crystal, symmetry, method, result
titanium monoselenide (TiSe), "Pm3̄m, cubic", PET-OMAD-S (machine-learned potential), conventional cell volume 31.60 Å³; number of formula units Z 1
C₉H₁₁FN₆O₂, "P1̄, triclinic", r2SCAN+rVV10, conventional cell volume 526.1 Å³; number of formula units Z 2; volume per atom 9.070 Å³
Y₂HfIn₂, "Immm, orthorhombic", PBEsol, conventional cell volume (Z = 2) 260.6 Å³
Nb₂Se₃, "P2₁/m, monoclinic", r²SCAN, conventional cell volume 206.5 Å³; number of atoms in the cell 10; volume per atom 20.65 Å³